Computed values

With r2SCAN, we obtain for MgNiIn in Pnma, #62 an energy above hull of 31 meV/atom, a cohesive energy of 3.11 eV/atom, a states at Fermi level of 0.40 per eV per atom, an unenhanced Sommerfeld coefficient of 2.85 mJ/(mol K²) and a density of 5.82 g/cm³.

With r2SCAN, we obtain for MoMnFe in Imma an energy above hull of 172 meV/atom, a cohesive energy of 4.34 eV/atom, a states at Fermi level of 0.89 per eV per atom, an unenhanced Sommerfeld coefficient of 6.27 mJ/(mol K²) and a density of 8.96 g/cm³.